{"compound": "trigonal GeP", "space_group": "P-3m1", "method": "r2SCAN+rVV10", "field gradient Vzz (Ge) [×10²¹ V/m²]": -1.58, "field gradient's asymmetry (Ge)": 0.00, "quadrupole coupling size (Ge) [MHz]": 7.47, "highest NQR line (Ge) [MHz]": 1.25, "field gradient Vzz (P) [×10²¹ V/m²]": -5.63, "field gradient's asymmetry (P)": 0.00}
{"compound": "monoclinic BaSr₃Pd₂", "space_group": "C2/m", "method": "r2SCAN+rVV10", "volume [Å³/atom]": 37.7}
{"compound": "matlockite-type BaHCl", "system": "at 300 K", "method": "r2SCAN", "lattice thermal conductivity within one 100 nm grain (a) [W/(m K)]": 3.1, "lattice thermal conductivity within one 100 nm grain (b) [W/(m K)]": 3.1, "lattice thermal conductivity within one 100 nm grain (c) [W/(m K)]": 1.9}
{"compound": "monoclinic RbKRu₂S₄", "space_group": "C2", "method": "r2SCAN+rVV10", "energy above hull [meV/atom]": 122, "cohesive energy [eV/atom]": 4.20, "density [g/cm³]": 3.84}
{"compound": "trigonal K₆HgO₂", "space_group": "P-31m", "method": "r2SCAN+rVV10", "width of hyperbolic range [eV]": 0.28, "mean interband ε2 from 800 to 2500 nm": 5.7}
{"compound": "orthorhombic SrCaZn₄", "space_group": "Imm2", "method": "r2SCAN", "field gradient Vzz (Sr) [×10²¹ V/m²]": 3.07, "field gradient's asymmetry (Sr)": 0.07, "quadrupole coupling size (Sr) [MHz]": 22.6, "highest NQR line (Sr) [MHz]": 3.77, "field gradient Vzz (Ca) [×10²¹ V/m²]": 0.85, "field gradient's asymmetry (Ca)": 0.21}
{"compound": "triclinic Cd₂Fe(PO₄)₂", "space_group": "P-1", "method": "r2SCAN+U", "electrons per atom (filled shells, O 2p)": 5.1, "band centre from the valence band top (filled shells, O 2p) [eV]": -3.95}
{"compound": "TiV2S4", "space_group": "C2/m", "method": "r2SCAN", "bulk modulus [GPa]": 86}